Simulation summary

La₈AgGa₂ (space group P1̄), neutral vacant gallium site, 33-atom cell, from the pure elements by HSE06 (remark: doubtful: it includes the strain energy of another functional's geometry) => formation enthalpy 1.60 eV
La₃Co₂B₂N₃(110) (space group I4/mmm), terminated by 2 Co over La₃B₂N₃ by r2SCAN => work function 2.92 eV
beta-Y2Si2O7 (space group C2/m) by r2SCAN => average Bader charge of Y 2.31 e, average Bader charge of Si 3.33 e, average Bader charge of O -1.61 e
Cr₂Sn (space group I4/mmm) by optB86b-vdW => average volume per atom 14.2 Å3/atom
Ga₃AsSb₂ (space group Imm2), on the lattice of In3AsSb2 by r2SCAN => average distance from each atom to its closest neighbor 2.703 Å, average distance from the Ga site to its 4 nearest neighbors 2.776 Å
Cd4Te3S (space group Pmn21), (010) surface, ending in Cd over Te by r²SCAN+rVV10 => outward displacement of the outermost Cd atoms relative to the slab centre -0.76 Å
Ni₂Ir₅Pt₂ (space group P3̄m1) by r2SCAN => elastic shear modulus 148 GPa, elastic modulus (E) 379 GPa
Cu2ZnSnS4 (space group Pmn21), Sn vacancy, in the growth that favours it most by r²SCAN with HSE06 band edges => formation energy ΔE_f with the Fermi level at the center of the bandgap 3.52 eV
Cu₂AuF₆ (space group C2/c) by r2SCAN => conduction-band effective mass 4.20 m_e
La₅Pd₅Pt₂ (space group C2/m) by r2SCAN => ħω_p 2.79 eV, r.m.s. Fermi speed 3.35 ×10⁵ m/s, ρ·λ 22.6 ×10⁻¹⁶ Ω m², lowest Drude plasma frequency 2.50 eV, maximum plasma energy ħω_p 2.99 eV, figure of merit ρλ along the optimal transport axis 19.3 ×10⁻¹⁶ Ω m²
BiTaO₄ (space group P1̄) by r2SCAN => rms vibrational amplitude of bismuth along a single axis at T = 298 K 0.085 Å, rms vibrational amplitude of tantalum along a single axis at T = 298 K 0.063 Å, rms vibrational amplitude of oxygen along a single axis at T = 298 K 0.091 Å
K₃HgZn₂F₉ (space group P3̄m1) by HSE06 => calculated bandgap energy 4.23 eV
AgAuSe (space group C2/m) by HSE06 => bandgap calculated with spin–orbit coupling (SOC) 0.00 eV
Ge₃As₂Se₆ (space group R3̄m), holes by HSE06 + SOC => Seebeck coefficient α for a doping density of 1e+18/cm³ at 600 K 344 μV K⁻¹, Seebeck coefficient α for a doping density of 1e+19/cm³ at 600 K 338 μV K⁻¹, Seebeck coefficient α for a doping density of 1e+20/cm³ at 600 K 158 μV K⁻¹
C10H13BrO2 (space group P21) by r²SCAN+rVV10 => average volume per atom 9.0 Å3/atom
VMn₂Co₃ (space group Cmmm) by r2SCAN => V-site V_zz 0.56 ×10²¹ V/m², V-site field-gradient asymmetry parameter 0.82, magnitude of the V quadrupole coupling constant 0.701 MHz, V NQR frequency ν_NQR (highest line) 0.139 MHz
Sr2ZrTiO6 (space group I4/m), neutral O vacancy (4-fold site), 30-atom cell, from the pure elements by PBEsol => formation enthalpy 6.26 eV
Cu₂ZrP₂ (space group P3̄m1), +4.5% uniaxial strain along [0001], other dimensions held by r²SCAN+SOC => electronic density of states near the Fermi level (within about 0.2 eV) 0.149 states/eV per atom, elastic strain energy 21.63 meV atom⁻¹, axial stress under uniaxial loading (tensile positive) 9.528 GPa
CsRbCd2As2 (space group P4mm) by HSE06 => average volume per atom 31.3 Å3/atom
La₂ZrAu₃Al₄ (space group P4̄m2) by r2SCAN => La-site V_zz -7.94 ×10²¹ V/m², La-site field-gradient asymmetry parameter 0.99, magnitude of the La quadrupole coupling constant 39.5 MHz, La NQR frequency ν_NQR (highest line) 7.58 MHz, Zr-site V_zz -1.54 ×10²¹ V/m², Zr-site field-gradient asymmetry parameter 0.00
AgSi₂Sb₂As (space group Cc) by vdW-DF3-opt2 => electronic density of states near the Fermi level (within about 0.4 eV) 0.222 states/eV per atom
Pt₅AuZn₆ (space group Cmmm) by r2SCAN => optical absorption per unit volume of a small spherical particle in water between 400 and 700 nm 21 μm²/μm³, optical absorption per unit volume of a small spherical particle in water between 700 and 1350 nm 5.4 μm²/μm³
Sr₂ZnUO₆ (space group P2₁/c), at 300 K by r2SCAN => phonon frequency at 50% of cumulative κ_lat (grain size 100 nm) 73 cm-1, phonon frequency at 90% of cumulative κ_lat (grain size 100 nm) 490 cm-1
Ni5SbP (space group P4/mmm) by r2SCAN => average QTAIM atomic volume of Ni 11.1 Å^3, average QTAIM atomic volume of Sb 16.7 Å^3, average QTAIM atomic volume of P 12.8 Å^3